Computed values

Ba3MgRe2N6 in P-3m1, #164
functional: r²SCAN
field gradient Vzz (Mg): -0.48 ×10²¹ V/m²
field gradient's asymmetry (Mg): 0.00
quadrupole coupling size (Mg): 2.31 MHz
highest NQR line (Mg): 0.692 MHz
field gradient Vzz (Re): 46.3 ×10²¹ V/m²
field gradient's asymmetry (Re): 0.00